| Crystal | Symmetry | Case | Method | Remark | N_unpaired (q = 0) | N_unpaired (q = -1) | N_unpaired (q = -2) |
|---|---|---|---|---|---|---|---|
| BaSr2O3 | #164 | Ba vacancy defect | r2SCAN with HSE06 band edges | further charges may be stable | 0.00 | 1 | 0.00 |